Within DFT-r2SCAN, tetragonal Ba₃Y₂O₅Br₂ [I4/mmm] is found to have a Bader volume averaged over Ba sites of 25.3 Å^3, a Bader volume averaged over Y sites of 12.6 Å^3, a Bader volume averaged over O sites of 16.3 Å^3 and a Bader volume averaged over Br sites of 36.2 Å^3. Within DFT-r2SCAN, tetragonal strontium copper indium germanide (Sr₂Cu₄InGe₃) [P4̄m2] is found to have a Bader volume averaged over Sr sites of 18.2 Å^3, a Bader volume averaged over Cu sites of 16.7 Å^3, a Bader volume averaged over In sites of 21.9 Å^3 and a Bader volume averaged over Ge sites of 22.2 Å^3. Within r²SCAN+rVV10, monoclinic barium bismuth arsenide (BaBiAs) [P2₁/m] is found to have a Bader volume averaged over Ba sites of 28.7 Å^3, a Bader volume averaged over Bi sites of 40.2 Å^3 and a Bader volume averaged over As sites of 32.3 Å^3. MgNi2As2 [C2/m] was studied in DFT-r2SCAN, where its Bader volume averaged over Mg sites equals 6.8 Å^3, its Bader volume averaged over Ni sites equals 14.2 Å^3 and its Bader volume averaged over As sites equals 20.8 Å^3. Within r²SCAN+U, trigonal barium bismuth iron oxide (Ba₃BiFe₂O₉) [P3̄m1] is found to have a Bader volume averaged over Ba sites of 21.1 Å^3, a Bader volume averaged over Bi sites of 12.0 Å^3, a Bader volume averaged over Fe sites of 7.3 Å^3 and a Bader volume averaged over O sites of 12.6 Å^3. Within DFT-r2SCAN, triclinic NiSnOS [P1̄] is found to have a Bader volume averaged over Ni sites of 10.8 Å^3, a Bader volume averaged over Sn sites of 21.4 Å^3, a Bader volume averaged over O sites of 13.3 Å^3 and a Bader volume averaged over S sites of 21.6 Å^3. tetragonal hafnium platinum germanide (Hf₄PtGe) [P4/mcc] was studied in DFT-r2SCAN, where its Bader volume averaged over Hf sites equals 18.0 Å^3, its Bader volume averaged over Pt sites equals 23.5 Å^3 and its Bader volume averaged over Ge sites equals 21.9 Å^3. Within DFT-r2SCAN, trigonal Li₂BaSrAsP [P3m1] is found to have a Bader volume averaged over Li sites of 4.0 Å^3, a Bader volume averaged over Ba sites of 29.2 Å^3, a Bader volume averaged over Sr sites of 20.3 Å^3, a Bader volume averaged over As sites of 46.3 Å^3 and a Bader volume averaged over P sites of 44.3 Å^3. orthorhombic Nb₁₄WIr intermetallic [Cmmm] was studied in DFT-r2SCAN, where its Bader volume averaged over Nb sites equals 17.0 Å^3, its Bader volume averaged over W sites equals 20.1 Å^3 and its Bader volume averaged over Ir sites equals 22.8 Å^3. Zr6AgAu [I4/mmm] was studied in DFT-r2SCAN, where its Bader volume averaged over Zr sites equals 20.5 Å^3, its Bader volume averaged over Ag sites equals 22.6 Å^3 and its Bader volume averaged over Au sites equals 26.6 Å^3. Within r²SCAN+rVV10, spinel CuCr₂Te₄ is found to have a Bader volume averaged over Cu sites of 16.6 Å^3, a Bader volume averaged over Cr sites of 12.1 Å^3 and a Bader volume averaged over Te sites of 33.0 Å^3. orthorhombic Hf₂Fe₂Al intermetallic [Cmmm] was studied in DFT-r2SCAN, where its Bader volume averaged over Hf sites equals 15.5 Å^3, its Bader volume averaged over Fe sites equals 16.8 Å^3 and its Bader volume averaged over Al sites equals 18.0 Å^3. orthorhombic rubidium tin arsenide (RbSn₃As₃) [Pnma] was studied in r²SCAN+rVV10, where its Bader volume averaged over Rb sites equals 28.8 Å^3, its Bader volume averaged over Sn sites equals 27.1 Å^3 and its Bader volume averaged over As sites equals 33.2 Å^3. Within r²SCAN+rVV10, cubic Cs₂NaInAt₆ [Fm3̄m] is found to have a Bader volume averaged over Cs sites of 44.7 Å^3, a Bader volume averaged over Na sites of 9.8 Å^3, a Bader volume averaged over In sites of 18.8 Å^3 and a Bader volume averaged over At sites of 57.7 Å^3. Within r²SCAN+rVV10, monoclinic scandium niobium sulfide (ScNbS₄) [C2/m] is found to have a Bader volume averaged over Sc sites of 9.8 Å^3, a Bader volume averaged over Nb sites of 11.8 Å^3 and a Bader volume averaged over S sites of 26.2 Å^3. monoclinic Na₂Cr₂SiS₆ [C2/m] was studied in DFT-r2SCAN, where its Bader volume averaged over Na sites equals 9.4 Å^3, its Bader volume averaged over Cr sites equals 9.6 Å^3, its Bader volume averaged over Si sites equals 5.6 Å^3 and its Bader volume averaged over S sites equals 27.2 Å^3.